First-principles data

Calculations on Xe (Fm-3m) (at 4 GPa) with r²SCAN+D3(BJ) yield a K0 of 23 GPa. Measurements on Xe (solid, Fm-3m) at ambient pressure find a bulk modulus of 3.63 GPa (4 K, piston-cylinder compression).